First-principles data

At the r2SCAN+U level, FeMgO2 [Fddd] shows a largest atomic magnetic moment of 3.44 μ_B, a magnetization of 0.00 T and an energy of the lowest non-ferromagnetic order relative to the ferromagnetic state of -35 meV per magnetic atom. At the r2SCAN level, Zr3SbN [Cmcm] shows a shear modulus G of 72.0 GPa, a Young's modulus of 186 GPa, a lateral contraction ratio ν of 0.29, a theoretical density of 7.46 g/cm3, a bulk modulus B of 147 GPa and a universal elastic anisotropy (AU) of 0.63.